{"compound": "Ba2F5", "space_group": "Ibam", "method": "r2SCAN", "elastic constant (C44) [GPa]": 26.6, "elastic constant (C55) [GPa]": 29.5, "elastic constant (C66) [GPa]": 26.0}
{"compound": "Na2MoO3(SeO3)", "space_group": "P213", "method": "r2SCAN", "elastic constant (C11) [GPa]": 71.1, "elastic constant (C12) [GPa]": 34.9, "elastic constant (C44) [GPa]": 30.8}
{"compound": "In2S3 (indium sulphide)", "space_group": "Cmc21, #36", "method": "r²SCAN+rVV10 and r²SCAN", "elastic constant (C44) [GPa]": 3.2, "elastic constant (C55) [GPa]": 25.5, "elastic constant (C66) [GPa]": 16.3}
{"compound": "Hg2(H4TeO6)(H6TeO6)·2H2O", "space_group": "P-1", "method": "r²SCAN+rVV10", "elastic constant (C45) [GPa]": -1.9, "elastic constant (C46) [GPa]": -5.6, "elastic constant (C56) [GPa]": -4.8}
{"compound": "MgMnO7P2", "space_group": "P21/c, #14", "method": "r²SCAN+U", "elastic constant (C46) [GPa]": -18.7}
{"compound": "LaRh2As", "space_group": "Cmcm", "method": "r2SCAN", "elastic constant (C11) [GPa]": 190, "elastic constant (C12) [GPa]": 107, "elastic constant (C13) [GPa]": 94.2, "elastic constant (C22) [GPa]": 210, "elastic constant (C23) [GPa]": 116, "elastic constant (C33) [GPa]": 201}
{"compound": "AlGa2Mg6", "space_group": "C2/m, #12", "method": "r2SCAN", "elastic constant (C11) [GPa]": 75.4, "elastic constant (C12) [GPa]": 37.5, "elastic constant (C13) [GPa]": 34.2, "elastic constant (C22) [GPa]": 75.6, "elastic constant (C23) [GPa]": 34.7, "elastic constant (C33) [GPa]": 79.2}
{"compound": "MgTlY", "space_group": "P-62m, #189", "method": "r2SCAN", "elastic constant (C11) [GPa]": 110, "elastic constant (C12) [GPa]": 26.9, "elastic constant (C13) [GPa]": 38.8, "elastic constant (C33) [GPa]": 110, "elastic constant (C44) [GPa]": 56.8}
{"compound": "AsSSc3", "space_group": "Pnma, #62", "method": "r2SCAN", "elastic constant (C44) [GPa]": 71.3, "elastic constant (C55) [GPa]": 45.9, "elastic constant (C66) [GPa]": 80.4}
{"compound": "AgAu2CaZn2", "space_group": "P-3m1, #164", "method": "r2SCAN", "elastic constant (C11) [GPa]": 147, "elastic constant (C12) [GPa]": 82.9, "elastic constant (C13) [GPa]": 49.5, "elastic constant (C33) [GPa]": 70.7, "elastic constant (C44) [GPa]": 28.3, "elastic constant (C14) [GPa]": 2.7}
{"compound": "NiTiO3 (nickel titanium oxide)", "space_group": "R3c, #161", "method": "r²SCAN+U", "elastic constant (C11) [GPa]": 334, "elastic constant (C12) [GPa]": 148, "elastic constant (C13) [GPa]": 133, "elastic constant (C33) [GPa]": 295, "elastic constant (C44) [GPa]": 76.5, "elastic constant (C14) [GPa]": 8.9}
{"compound": "Mo3Nb4Ti4", "space_group": "C2/m, #12", "method": "r2SCAN", "elastic constant (C44) [GPa]": 66.4, "elastic constant (C55) [GPa]": 38.8, "elastic constant (C66) [GPa]": 35.9, "elastic constant (C15) [GPa]": 5.7, "elastic constant (C25) [GPa]": -10.4, "elastic constant (C35) [GPa]": 8.0}
{"compound": "Fe2OTe3Zn2", "space_group": "P-4m2, #115", "method": "r2SCAN", "elastic constant (C11) [GPa]": 88.1, "elastic constant (C12) [GPa]": 35.7, "elastic constant (C13) [GPa]": 50.1, "elastic constant (C33) [GPa]": 85.2, "elastic constant (C44) [GPa]": 23.3, "elastic constant (C66) [GPa]": 15.8}
{"compound": "ordered In0.2Al0.8Sb", "space_group": "Imm2, #44", "method": "r²SCAN+rVV10 and r²SCAN", "elastic constant (C11) [GPa]": 100, "elastic constant (C12) [GPa]": 23.2, "elastic constant (C13) [GPa]": 40.9, "elastic constant (C22) [GPa]": 101, "elastic constant (C23) [GPa]": 41.1, "elastic constant (C33) [GPa]": 82.1}
{"compound": "PrCoC2", "space_group": "Cc", "method": "r2SCAN", "elastic constant (C11) [GPa]": 278, "elastic constant (C12) [GPa]": 100, "elastic constant (C13) [GPa]": 96.5, "elastic constant (C22) [GPa]": 273, "elastic constant (C23) [GPa]": 96.1, "elastic constant (C33) [GPa]": 357}
{"compound": "Hf3CP", "space_group": "Cmcm", "method": "r2SCAN", "elastic constant (C11) [GPa]": 359, "elastic constant (C12) [GPa]": 109, "elastic constant (C13) [GPa]": 101, "elastic constant (C22) [GPa]": 260, "elastic constant (C23) [GPa]": 124, "elastic constant (C33) [GPa]": 343}